With r2SCAN+rVV10, we obtain for AlCu₂Mo [Cmmm, orthorhombic] a volume per atom of 13 Å3/atom. Calculations on Ag₅AuZn₂ [Pbam, orthorhombic] with DFT-r2SCAN yield a first-neighbor distance r(Au–Zn) of 2.78 Å and a first-neighbor distance r(Ag–Ag) of 2.83 Å.